Task: estimate the r²SCAN result for LaCo₃Zn₂ (P6/mmm, No. 191).
Answer: calculated band-gap energy 0.00 eV

Q: What does r²SCAN give for Ca₂AuAl₇ (P4mm, No. 99)?
A: The calculated band-gap energy is 0.00 eV.

Q: What does HSE give for Li₂RhGa (F4̄3m, No. 216) (+1.2% equibiaxial strain in (001))?
A: The calculated band-gap energy is 0.00 eV.

Q: What does HSE give for MgAs₄ (P4₁2₁2, No. 92)?
A: The calculated band-gap energy is 1.45 eV.

Q: What does r²SCAN give for Sc₄Ni₆SnGe₃ (Pm, No. 6) (at 1.5 GPa)?
A: The calculated band-gap energy is 0.00 eV.

Measurements on TaRh (phase not stated) find a band gap of 0 eV (a metal, no gap).
Q: What does PBEsol+DMFT give for TaRh (P4/mmm, No. 123)?
A: The calculated band-gap energy is 0.00 eV.

Q: What does HSE give for RaMg2Sb2 (P-3m1)?
A: The calculated band-gap energy is 1.42 eV.

Task: estimate the HSE result for Mg₂AsPO₇ (Cm, No. 8).
Answer: calculated band-gap energy 6.23 eV

Q: What does rVV10 give for LaSc2H3At6 (Cm)?
A: The calculated band-gap energy is 1.86 eV.

Task: estimate the HISS result for IrRh (P6̄m2, No. 187).
Answer: calculated band-gap energy 0.00 eV

Task: estimate the HSE result for the (010) surface of SrMgAu (Pnma) (6.7 Å film).
Answer: calculated band-gap energy 0.00 eV

Task: estimate the HSE result for SrGe₂I₃Br₃ (Cm, No. 8).
Answer: calculated band-gap energy 3.10 eV